r²SCAN run on TaHf₂C₂N (Immm), (103) surface plane finished: vacuum work function = 3.0 eV
r²SCAN run on Pd₄CaSr₂Sb₃ (P4̄m2), (001) surface plane, terminated by a half layer of Pd over Sr finished: vacuum work function = 3.1 eV
r²SCAN run on In₄IrCa (Pmma), (015) surface plane finished: vacuum work function = 3.7 eV
PBEsol run on Al₄Ba (I4/mmm), (101) surface plane finished: vacuum work function = 2.6 eV
HSE06 run on AlTi₈Sb₂ (C2/m), (100) surface plane, 13.3 Å film finished: vacuum work function = 3.9 eV
WC run on TiNi2Al (Fm-3m), (110) surface, 8.2 Å film finished: vacuum work function = 4.3 eV
r²SCAN run on Co₄MgSc₅ (P4/mmm), (100) surface plane, terminated by MgCo₄ over 5 Sc finished: vacuum work function = 3.9 eV
r²SCAN run on Mn4FeGa (C2/m), (201) surface finished: vacuum work function = 4.0 eV